DFT results

Formula  Symmetry  Method  Volume of the unit cell (Z = 2) [Å³]
Ge3 Mg2 Rh2  C2/m, #12  r2SCAN meta-GGA  232.7